Simulation summary

compound; symmetry; system; method; remark; result
Fe2Rh; Cmcm, #63; -; r2SCAN meta-GGA; -; theoretical bandgap 0.00 eV
Nb2PS10; P21212, #18; F atom occupying a S lattice site (F_S), 4c position, (x, y, z) = (0.19, 0.72, 0.07); r²SCAN+rVV10 with HSE06 band edges; further charges may be stable; "(+/-) CTL above the VBM 0.71 eV; (+/-) CTL below the CBM 1.65 eV"
Cmme Pb2OClF(010) on Fd-3m Ge(110), fit 3; -; -; r²SCAN+rVV10; -; "W_sep 0.562 J m-2; minimum atom–atom distance between film and substrate 2.38 Å; interfacial dipole energy 0.122 eV"
Sc3VCr2CH; Fd-3m, #227; double counting: fixed, bands: pbesol, kelvin: 600; PBEsol+DMFT at 600 K with a fixed double counting; -; magnetic-ion character at the poorer band edge in DMFT, set to 0 if gapless or if a wide band determines the gap 0.00 %
Zr3NiRh2; Cmmm, #65; -; r2SCAN meta-GGA; -; "mean Bader atomic volume of zirconium 13.9 Å^3; mean Bader atomic volume of nickel 17.9 Å^3; mean Bader atomic volume of rhodium 21.9 Å^3"
ZnScInF6; P312, #149; -; r2SCAN meta-GGA; -; "rate of change of the band gap with pressure -221 meV/GPa; theoretical V(dE_g/dV) 6.95 eV; theoretical slope of the minimum direct gap vs. ln(V/V0) 6.58 eV; bulk modulus of elasticity 31.5 GPa"
ScInAl2O6(11-20) surface; P-3m1, #164; -; r2SCAN meta-GGA; -; surface formation energy 1.49 J m-2
CoSi2(111) grown on Gd3BiO3(001); -; -; r²SCAN+rVV10; this method failed a lab check: work of separation; W_sep 1.34 J m-2
monoclinic As2Se3; -; temperature: 600 K; r²SCAN+rVV10; -; "median vg of heat-carrying phonons along the κ_max direction 1.3 km/s; median relaxation time τ of the heat carriers in the direction of maximum thermal conductivity 5.1 ps"
Sr2MnPd3Sb4; P-4m2, #115; -; r2SCAN meta-GGA; -; ρλ figure of merit along the worst transport axis 276 ×10⁻¹⁶ Ω m²
K2Ga2Se3; C2/m, #12; -; r²SCAN+rVV10; -; "K 3p PDOS per atom integrated over occupied states 6.0; DOS-weighted average of E − E_VBM over occupied K 3p states -13.86 eV; Ga 4s PDOS per atom integrated over occupied states 1.1; DOS-weighted average of E − E_VBM over occupied Ga 4s states -6.45 eV; Ga 4p PDOS per atom integrated over occupied states 1.8; Se 4p PDOS per atom integrated over occupied states 4.8"
W2MoSe6; P3m1; (0001) surface, ending in Se over Mo, Se and Se, from the bulk band edges; HSE06 hybrid DFT; -; surface electron affinity 3.81 eV
SrCa2Te3; Immm; Ni on Ca's site; r²SCAN+rVV10 with HSE06 band edges; -; photoluminescence linewidth at 300 K for recombination of a conduction-band electron with the defect in charge state 0 0.47 eV
ordered Mg0.2Zn0.8Se; I-4, #82; temperature: 900, bands: hse06, carriers: electrons, doping: 19; strained cells' levels (r²SCAN, without spin-orbit coupling); -; electron DP constant 5.8 eV
beta-Ga2O3; C2/m; -; r2SCAN meta-GGA; -; highest polar longitudinal optical phonon frequency 791 cm^-1
Nb5Mn4P4; I4/m, #87; -; r2SCAN meta-GGA; -; "Vzz at the Mn nucleus 1.34 ×10²¹ V/m²; η of the EFG at Mn 0.27; Mn quadrupolar coupling constant CQ (absolute value) 10.7 MHz; highest NQR transition frequency for Mn 3.16 MHz; Vzz at the P nucleus 1.66 ×10²¹ V/m²; η of the EFG at P 0.62"